Calculated properties

1. Zn5SbO7F in Imm2, orthorhombic: hybrid DFT (HSE06) total spin moment per formula unit 0.00 μB
2. Li3MnBr6 in P21/c: r²SCAN+U+rVV10 total spin moment per formula unit 4.0 μB
3. ScBiO2 in Fmm2, orthorhombic: r²SCAN+rVV10 total spin moment per formula unit 0.00 μB
4. GaNi3 in Pm-3m, cubic: DFT (PBE) total spin moment per formula unit 0.81 μB
5. SnVO4 in Pmn21, orthorhombic: DFT (r2SCAN) (remark: another spin order may be lower) total spin moment per formula unit 1.00 μB
6. beta-cristobalite-like CO2: hybrid DFT (HSE06) total spin moment per formula unit 0.00 μB
7. AlLiTe2 in I-42d, tetragonal: HSE06+D3 total spin moment per formula unit 0.00 μB
8. Cs4N6O3C3 in Pm, monoclinic: r²SCAN+rVV10 total spin moment per formula unit 0.00 μB
9. PtFe3Mn in I4mm, tetragonal: DFT (PBEsol) (remark: another spin order may be lower) total spin moment per formula unit 10.73 μB
10. SnPbS3 in Pnma, orthorhombic: r²SCAN+rVV10 total spin moment per formula unit 0.00 μB
11. VMn2S4 in C2/m, monoclinic: r²SCAN+rVV10 (remark: the magnetic order is undecided) total spin moment per formula unit 6.99 μB
12. ThCe3Na4S8 in R-3m, rhombohedral: DFT (r2SCAN) total spin moment per formula unit 3.78 μB
13. V2F7 in Imma, orthorhombic: DFT (r2SCAN) total spin moment per formula unit 2.00 μB
14. Ra3LaO4 in C2/m: DFT (r2SCAN) total spin moment per formula unit 0.00 μB
15. FeCsF3 in C2/c, monoclinic: DFT (r2SCAN) (remark: the magnetic order is undecided) total spin moment per formula unit 4.0 μB
16. Be2BC in P-3m1, trigonal: DFT (r2SCAN) total spin moment per formula unit 0.00 μB